Simulation summary

Al2BAs3 [I-4m2], -1.5% biaxial strain in the (001) plane
functional: PET-OMAD-S+D3(BJ) (machine-learned potential)
mean κ_lat (T = 300 K): 38.92 W m⁻¹ K⁻¹
phonon thermal conductivity perpendicular to the c-axis at 300 K: 46.37 W m⁻¹ K⁻¹
mean κ_lat of the monoisotopic crystal at T = 300 K: 39.34 W m⁻¹ K⁻¹